TiNb3O8 [P-3m1] | DFT (LDA) | net magnetic moment μ: 0.00 Bohr magnetons per atom
Mg2NbCo5B2 [P4/mbm] | DFT (r2SCAN) | net magnetic moment μ: 0.00 Bohr magnetons per atom
CrSeTe [P3m1] | DFT (LDA) | net magnetic moment μ: 0.78 Bohr magnetons per atom
TaNiCo$_{2}$ [P4/mmm] | DFT-PBEsol | net magnetic moment μ: 0.19 Bohr magnetons per atom
MgAlSb [P3] | r2SCAN+rVV10 | net magnetic moment μ: 0.00 Bohr magnetons per atom
InRuI$_{6}$ [C2] | r2SCAN+rVV10 | net magnetic moment μ: 0.12 Bohr magnetons per atom
Ba3CaPd [Cm] | BEEF-vdW | net magnetic moment μ: 0.00 Bohr magnetons per atom
Zr$_{3}$Ni$_{12}$In [P4/mmm] | DFT (r2SCAN) | net magnetic moment μ: 0.00 Bohr magnetons per atom
red bronze KMo$_{3}$O$_{9}$ | DFT (LDA) | net magnetic moment μ: 0.00 Bohr magnetons per atom
ZrIr [Pm-3m] | r2SCAN0 | net magnetic moment μ: 0.41 Bohr magnetons per atom
DyCoGa$_{5}$ [P4/mmm] | DFT (r2SCAN) (remark: 4f moments left out) | net magnetic moment μ: 0.00 Bohr magnetons per atom
RuIr$_{3}$ [Pm$\bar{3}$m] | DFT (r2SCAN) | net magnetic moment μ: 0.00 Bohr magnetons per atom
La$_{5}$Sb [Cmmm] | DFT (r2SCAN) | net magnetic moment μ: 0.04 Bohr magnetons per atom
YMnSi [P4/nmm], lattice parameters set to LaMnSi values | HSEsol | net magnetic moment μ: 1.20 Bohr magnetons per atom
MnNi4Au [F-43m] | DFT (r2SCAN) | net magnetic moment μ: 1.05 Bohr magnetons per atom
Ca$_{5}$Bi$_{6}$NiO$_{12}$Cl$_{6}$ [Pm] | DFT (r2SCAN) | net magnetic moment μ: 0.00 Bohr magnetons per atom
PdTe$_{2}$ [P$\bar{3}$m1] | optB86b-vdW | net magnetic moment μ: 0.00 Bohr magnetons per atom
NpHAt2 [R3m] | r2SCAN+rVV10 | net magnetic moment μ: 0.00 Bohr magnetons per atom
RbBa$_{2}$PuO$_{6}$ [P2$_{1}$/c] | r2SCAN+U | net magnetic moment μ: 0.10 Bohr magnetons per atom
Ag$_{2}$BeSiSe$_{4}$ [I$\bar{4}$] | DFT (r2SCAN) | net magnetic moment μ: 0.00 Bohr magnetons per atom
Rb2PtF8 [C2/m] | DFT (r2SCAN) | net magnetic moment μ: 0.00 Bohr magnetons per atom
C2H12Fe2N2O10P2 [P21/c] | r2SCAN+U+rVV10 | net magnetic moment μ: 0.00 Bohr magnetons per atom
half-Heusler MnPtSn | revPBE+D3 | net magnetic moment μ: 1.20 Bohr magnetons per atom; vs measured: saturation moment per atom 1.17 μB (C1b)
La$_{6}$Co$_{2}$Ag [Immm] | DFT (r2SCAN) | net magnetic moment μ: 0.00 Bohr magnetons per atom
Ta2NbTiS8 [Pmm2] | r2SCAN+D3(BJ) | net magnetic moment μ: 0.22 Bohr magnetons per atom
MgCr$_{2}$O$_{4}$ [Fd$\bar{3}$m] | r2SCAN+U | net magnetic moment μ: 0.00 Bohr magnetons per atom
CaCuP$_{2}$O$_{7}$ [P2$_{1}$/c] | PBE+D3 (remark: in its own antiferromagnetic order) | net magnetic moment μ: 0.00 Bohr magnetons per atom
CrAu2 [I4/mmm], +2.4% uniaxial strain along [001], other dimensions held | LDA (VWN) | net magnetic moment μ: 0.00 Bohr magnetons per atom
Co4N [Pm-3m], +1.6% biaxial strain in the (001) plane | DFT (LDA) | net magnetic moment μ: 1.21 Bohr magnetons per atom
Sr$_{2}$ZnRuO$_{6}$ [C2/m] | DFT (r2SCAN) | net magnetic moment μ: 0.20 Bohr magnetons per atom
CePt2 [Fd-3m] | DFT-PBE | net magnetic moment μ: 0.27 Bohr magnetons per atom
La$_{2}$Ir$_{2}$O$_{7}$ [Fd$\bar{3}$m] | DFT (r2SCAN) | net magnetic moment μ: 0.00 Bohr magnetons per atom